Calculated properties

r2SCAN meta-GGA gives orthorhombic Cu₂ZnSiS₄ (Pnma, #62) a unit cell volume (Z = 4) of 586.2 Å³.

r2SCAN meta-GGA gives trigonal Ni₂PtZnAl₂ (P3̄m1, #164) a conventional cell volume (6 atoms) of 75.84 Å³ and a volume per atom of 12.64 Å³.

r²SCAN+rVV10 gives rhombohedral Ge₄Sb₂S₇ (R3̄m, #166) a unit cell volume (hexagonal axes) of 829.8 Å³, a number of formula units Z of 3 and a volume per atom of 21.28 Å³.

DFT (PBE) predicts that trigonal PtAuSn₂ (P3̄m1, #164) has a unit cell volume (Z = 1) of 88.87 Å³.

rVV10 predicts that Hf6Te3Se (Amm2) has a conventional cell volume of 498.2 Å³ and a number of formula units Z of 2.

MACE-MPA-0 (machine-learned potential) predicts that hexagonal Fe₃As (P6₃/mmc, #194) has a cell volume of 93.78 Å³ and a number of formula units Z of 2.

DFT (PBEsol) gives triclinic TlInSn₂Bi₂ (P1, #1) a unit cell volume of 681.2 Å³, a number of atoms in the cell of 24 and a volume per atom of 28.38 Å³.

DFT (PBE) gives W5FeB4 (P4/m) a cell volume of 111.1 Å³, a number of formula units Z of 1 and a volume per atom of 11.11 Å³.

PET-OMAD-S (machine-learned potential) predicts that orthorhombic Si₂CSn (Pmm2, #25) has a unit cell volume of 69.53 Å³, a number of formula units Z of 1 and a volume per atom of 17.38 Å³.

r²SCAN+rVV10 predicts that Sr3GaSb3 (P21/c) has a unit cell volume of 1881 Å³ and a number of atoms in the cell of 56.

r2SCAN meta-GGA gives triclinic Mo₂ReAsTe₃ (P1̄, #2) a volume of the conventional unit cell of 354.8 Å³ and a number of atoms in the cell of 14.

r2SCAN meta-GGA predicts that Ba3Sr2SnS6 (C2) has a volume of the conventional unit cell (24 atoms) of 723.3 Å³ and a volume per atom of 30.14 Å³.

HSE06 hybrid DFT gives orthorhombic CaAuLi (Imm2, #44) a unit-cell volume of 269.6 Å³ and a number of formula units Z of 4.

r2SCAN meta-GGA predicts that orthorhombic Mg₆As (Pmmn, #59) has a unit cell volume (Z = 8) of 1295 Å³.

DFT (PBEsol) predicts that cubic HfPdAgZn (F4̄3m, #216) has a cell volume (Z = 4) of 261.6 Å³ and a volume per atom of 16.35 Å³.

WC gives triclinic BaB₂ZrS₃O₃ (P1, #1) a volume of the unit cell of 172.7 Å³ and a number of atoms in the cell of 10.

HSE06 hybrid DFT gives trigonal RbIn(SeO₃)₂ (P3̄m1, #164) a unit-cell volume (Z = 1) of 203.9 Å³.

GFN1-xTB (tight binding) gives tetragonal SnCSi₆ (P4̄2m, #111) a conventional cell volume (Z = 1) of 157.7 Å³ and a volume per atom of 19.72 Å³.

DFT (PBEsol) predicts that hexagonal ScCuPb (P6̄2m, #189) has a conventional cell volume of 174.8 Å³ and a number of atoms in the cell of 9.

DFT (PBEsol) gives trigonal LaAu₂PdGa₂ (P3̄m1, #164) a cell volume V of 116.7 Å³ and a number of atoms in the cell of 6.

HSE06 hybrid DFT gives hexagonal ZrO (P-62m) a volume of the unit cell of 76.14 Å³, a number of atoms in the cell of 6 and a volume per atom of 12.69 Å³.

N12 predicts that BaCaBeSb2 (Cmc21) has a unit cell volume (20 atoms) of 575.7 Å³.

DFT (PBE) predicts that orthorhombic LiFeCl₄ (Pmn2₁, #31) has a volume of the conventional unit cell (Z = 2) of 367.3 Å³ and a volume per atom of 30.61 Å³.

r2SCAN meta-GGA predicts that hexagonal Ta₄V₃ (P6/mmm, #191) has a unit cell volume (7 atoms) of 113.1 Å³ and a volume per atom of 16.16 Å³.

PET-OMAD-S (machine-learned potential) predicts that Li2In2Te3S (C2) has a conventional cell volume of 472.1 Å³ and a number of formula units Z of 2.

PET-OMAD-S (machine-learned potential) predicts that Na2CO3 (P63/mmc) has a unit-cell volume of 147.8 Å³ and a number of atoms in the cell of 12.

HSE06 hybrid DFT predicts that hexagonal Hf₃TaN₄ (P6̄m2, #187) has a conventional cell volume (Z = 1) of 90.16 Å³.

r2SCAN meta-GGA gives monoclinic CuHgAlSe₃ (Cm, #8) a conventional cell volume of 288.1 Å³ and a number of formula units Z of 2.

DFT (PBE) predicts that orthorhombic BaHgS₂ (Pmc2₁, #26) has a conventional cell volume (Z = 4) of 462.7 Å³ and a volume per atom of 28.92 Å³.

DFT (PBEsol) predicts that Pd2Si (Fm-3m) has a cell volume (12 atoms) of 181.3 Å³.

PET-OMat-S (machine-learned potential) predicts that zircon-type YAsO₄ has a unit cell volume (24 atoms) of 324.9 Å³.

PET-OMat-S+D3(BJ) (machine-learned potential) gives cubic Ba₆GeO₈ (Fm3̄m, #225) a cell volume of 1237 Å³ and a number of formula units Z of 4.